First-principles data

According to r²SCAN, YInF6 (Amm2) has a ΔH$_{f}$ of -3.58 eV atom⁻¹.
According to PBE, monoclinic Be$_{4}$P$_{2}$O$_{5}$F$_{8}$ (C2) has a volume of 22.8 Å^3/atom.